Computed values

According to r²SCAN, monoclinic SrPdAu (C2/m, No. 12) has an absorption of a small sphere in water (400 to 700 nm) of 20 μm²/μm³ and an absorption of a small sphere in water (700 to 1350 nm) of 8.4 μm²/μm³.
At the r²SCAN level, monoclinic Er2FeSi2 (C2/m, No. 12) shows an absorption of a small sphere in water (400 to 700 nm) of 16 μm²/μm³ and an absorption of a small sphere in water (700 to 1350 nm) of 5.0 μm²/μm³.
At the r²SCAN level, tetragonal La4Pd2O (I4/mmm, No. 139) shows an absorption of a small sphere in water (400 to 700 nm) of 23 μm²/μm³ and an absorption of a small sphere in water (700 to 1350 nm) of 8.6 μm²/μm³.
At the r²SCAN level, Ba3Ir3In (Cmcm) shows an absorption of a small sphere in water (400 to 700 nm) of 15 μm²/μm³ and an absorption of a small sphere in water (700 to 1350 nm) of 6.0 μm²/μm³.
At the r2SCAN+U level, cubic LaCr3Ti4O12 (Im-3, No. 204) shows an absorption of a small sphere in water (400 to 700 nm) of 5.7 μm²/μm³ and an absorption of a small sphere in water (700 to 1350 nm) of 2.4 μm²/μm³.
According to r2SCAN+U, Sr2NiNbO6 (I4/m) has an absorption of a small sphere in water (400 to 700 nm) of 5.3 μm²/μm³ and an absorption of a small sphere in water (700 to 1350 nm) of 7.9 μm²/μm³.
At the r²SCAN level, cubic BaCa3Cu (Pm-3m, No. 221) shows an absorption of a small sphere in water (400 to 700 nm) of 50 μm²/μm³ and an absorption of a small sphere in water (700 to 1350 nm) of 8.3 μm²/μm³.
At the r²SCAN level, rhombohedral Pt3AuAs8 (R-3, No. 148) shows an absorption of a small sphere in water (400 to 700 nm) of 7.9 μm²/μm³ and an absorption of a small sphere in water (700 to 1350 nm) of 2.3 μm²/μm³.